Calculations on RuCuGa₂ in P4/mmm, tetragonal with DFT-r2SCAN yield a cell volume V (4 atoms) of 53.56 Å³.
With DFT-r2SCAN, we obtain for LiIrGaAl in F4̄3m, cubic a cell volume (Z = 4) of 217.3 Å³ and a volume per atom of 13.58 Å³.